formula; theory; remark; formation energy per atom [eV per atom]
amorphous Si64Sc27Sr9 oxynitride with 32% N; r2SCAN; a learned potential made the glass; -2.513
glassy Si–Al–O–N (28.6 at.% Si, 10 at.% Al, 39.9 at.% O and 21.5 at.% N); r2SCAN; a learned potential made the glass; -2.213
glassy Al24.4Ta5.2Si4.8Sc2.6O63; r2SCAN; a learned potential made the glass; -3.113
glassy AsTe; r2SCAN+D3; a learned potential made the glass; 0.106
glassy GaSbTeSe (atomic ratio Ga:Sb:Te:Se = 15:19:29:37); r2SCAN+D3; a learned potential made the glass; -0.244
amorphous Si83La17 oxynitride with 20% N; r2SCAN; a learned potential made the glass; -2.607
glassy Si–La–O–N (23.4 at.% Si, 13.8 at.% La, 53.4 at.% O and 9.4 at.% N); r2SCAN; a learned potential made the glass; -2.926
glassy SiAsSe (atomic ratio Si:As:Se = 7:9:84); r2SCAN+D3; a learned potential made the glass; -0.040
glassy GeSbS (atomic ratio Ge:Sb:S = 28:17:55); r2SCAN+D3; a learned potential made the glass; -0.202
amorphous Mg35Al31Si18Y16 oxide; r2SCAN; a learned potential made the glass; -3.129
amorphous Si70Sc30 oxynitride with 6% N; r2SCAN; a learned potential made the glass; -2.994
amorphous Si69Ta21Al10 oxynitride with 20% N; r2SCAN; a learned potential made the glass; -2.470
glassy La22.2Si14.8O63; r2SCAN; a learned potential made the glass; -3.429
glassy Si28.6Ti3.4Sc1.7O66.4; r2SCAN; a learned potential made the glass; -2.970